Q: What does r2SCAN meta-GGA give for neutral Ru_{Si} (site 1 of 2) in Ni₂CoRuSi₈ (I4/mmm) (24-atom simulation cell, with respect to the elemental phases)?
A: The defect formation energy is 0.88 eV.

Task: estimate the MACE-MPA-0 (machine-learned potential) result for neutral V_{Cs} in AgRbCsSb (P2₁/m) (32-atom simulation cell, with respect to the elemental phases).
Answer: defect formation energy 0.80 eV

Task: estimate the PET-OMAD-S (machine-learned potential) result for neutral V_{N} (next to 2 Ru) in RuLa₂N₃ (Immm) (30-atom simulation cell, with respect to the elemental phases).
Answer: defect formation energy 0.07 eV

Task: estimate the SevenNet-0 (machine-learned potential) result for neutral V_{Cd} in SnCdRb₂Te₄ (I4̄2m) (32-atom simulation cell, with respect to the elemental phases).
Answer: defect formation energy 1.49 eV

Task: estimate the r2SCAN+rVV10 result for a neutral S vacancy in SrPbS2 (R-3m) (S-rich).
Answer: defect formation energy 3.61 eV

Q: What does HSE06 hybrid DFT give for neutral Nᵢ in Rh₃Zr₂Si (R3̄m) (24-atom simulation cell, with respect to the elemental phases) (remark: doubtful: it includes the strain energy of another functional's geometry)?
A: The defect formation energy is -0.04 eV.

Q: What does GGA-PBEsol give for neutral V_{Se} in Cr₅Te₆Se₂ (C2/m) (26-atom simulation cell, with respect to the elemental phases)?
A: The defect formation energy is 2.59 eV.

Task: estimate the SevenNet-l3i5 (machine-learned potential) result for neutral Rh_{Ge} (site 1 of 4) in Pd₃RhGe₄ (Pm) (32-atom simulation cell, with respect to the elemental phases).
Answer: defect formation energy 1.40 eV

Task: estimate the GGA-PBEsol result for neutral V_{Ca} in In₃Ca (P6₃/mmc) (Ca-rich case, periodic cell with 24 atoms).
Answer: defect formation energy 1.90 eV

Q: What does r2SCAN meta-GGA give for neutral V_{Sn} in Sn₃RhIr₂Mg₃ (P6̄2m) (27-atom simulation cell, with respect to the elemental phases) (remark: doubtful)?
A: The defect formation energy is 2.05 eV.

Task: estimate the GGA-PBEsol result for neutral V_{Pt} in PtTa₄ (I4/m) (Ta-rich case, periodic cell with 25 atoms).
Answer: defect formation energy 2.66 eV

Q: What does DFT-LDA give for neutral V_{Cu} in Al₃CuY₃ (P1̄) (28-atom simulation cell, with respect to the elemental phases) (remark: doubtful: it includes the strain energy of another functional's geometry)?
A: The defect formation energy is 1.79 eV.

Q: What does GGA-PBEsol give for neutral Auᵢ in Bi₂Au₃KRb₂ (R3̄m) (32-atom simulation cell, with respect to the elemental phases) (remark: doubtful)?
A: The defect formation energy is 1.06 eV.

Task: estimate the r2SCAN+rVV10 result for neutral V_{As} in ordered AlSb₀.₂₅As₀.₇₅ (P4̄3m) (at the As-rich extreme).
Answer: defect formation energy 4.06 eV

Task: estimate the PET-OMat-S (machine-learned potential) result for a neutral N vacancy (site 6 of 8) in Y2Sc5InN8 (R3m) (48-atom cell, from the pure elements).
Answer: defect formation energy 1.76 eV

Q: What does r2SCAN meta-GGA give for neutral V_{N} in Hf₃MgN₄ (I4/mmm) (at the N-rich extreme)?
A: The defect formation energy is 4.11 eV.

Q: What does r2SCAN+SOC give for neutral Zr_{Ag} in AgPtZr₄ (P4/mmm) (24-atom simulation cell, with respect to the elemental phases)?
A: The defect formation energy is 0.96 eV.

Task: estimate the GGA-PBEsol result for neutral Hg_{Te} (next to 3 Cd and 1 Hg) in ordered Cd₀.₅Hg₀.₅Se₀.₅Te₀.₅ (P3m1) (32-atom simulation cell, with respect to the elemental phases).
Answer: defect formation energy 1.99 eV

Task: estimate the r2SCAN meta-GGA result for a neutral O vacancy (4-fold site) in YWO4 (Cmmm) (24-atom cell, from the pure elements).
Answer: defect formation energy 3.90 eV

Q: What does r2SCAN meta-GGA give for neutral V_{Cd} in ordered Mg₀.₅Hg₀.₂₅Cd₀.₂₅S (I4̄2m) (at the Cd-rich extreme)?
A: The defect formation energy is 4.02 eV.

Task: estimate the MACE-MPA-0 (machine-learned potential) result for neutral V_{Mg} (next to 5 Al, 8 Mg and 1 Sr) in Al₅Mg₇Sr (Cm) (26-atom simulation cell, with respect to the elemental phases).
Answer: defect formation energy 0.90 eV

Q: What does N12 give for neutral V_{Mo} (site 2 of 4) in ordered MoS₀.₂₅Te₁.₇₅ (P1) (24-atom simulation cell, with respect to the elemental phases) (remark: doubtful: it includes the strain energy of another functional's geometry)?
A: The defect formation energy is 3.62 eV.

Task: estimate the GGA-PBEsol result for neutral La_{Mg} in AlGa₂LaMg (I4̄m2) (25-atom simulation cell, with respect to the elemental phases).
Answer: defect formation energy 1.36 eV

Task: estimate the MACE-MPA-0 (machine-learned potential) result for neutral V_{Ti} in Ti₂NaCl₆ (P3̄1m) (27-atom simulation cell, with respect to the elemental phases).
Answer: defect formation energy 1.11 eV

Task: estimate the r2SCAN+rVV10 result for neutral V_{Cu} in orthorhombic CuGeO₃ (Pmma) (at the Cu-rich extreme).
Answer: defect formation energy 3.55 eV

Task: estimate the r2SCAN+rVV10 result for neutral V_{Cu} in AlHg₂CuSe₄ (I4̄) (at the Cu-rich extreme).
Answer: defect formation energy 0.39 eV

Q: What does r2SCAN meta-GGA give for neutral V_{Se} in Tb₄N₂Se₃ (C2/m) (Wyckoff 2a, (x, y, z) = (0, 0, 0), Se-rich chemical potentials)?
A: The defect formation energy is 4.76 eV.

Task: estimate the r2SCAN meta-GGA result for a neutral N vacancy in Ta2N (P-31m) (site 2d at 1/3 2/3 0.5, N-rich).
Answer: defect formation energy 3.43 eV

Task: estimate the PET-OMat-S (machine-learned potential) result for neutral V_{Ti} (8-fold site) in Mo₂Ti₃Si₃ (Amm2) (32-atom simulation cell, with respect to the elemental phases).
Answer: defect formation energy 2.37 eV

Q: What does GGA-PBEsol give for a neutral Li interstitial in Cs3Na3As2 (R-3m) (32-atom cell, from the pure elements)?
A: The defect formation energy is 0.12 eV.

Task: estimate the HSE06 hybrid DFT result for a neutral Sn vacancy (site 1 of 4) in Sn4GeS4Se (Cm) (30-atom cell, from the pure elements) (remark: doubtful: it includes the strain energy of another functional's geometry).
Answer: defect formation energy 0.00 eV

Q: What does r2SCAN meta-GGA give for a neutral O vacancy in BaTi2O5 (C2) (site 4c at 0.04 0.02 0.71, O-rich)?
A: The defect formation energy is 4.56 eV.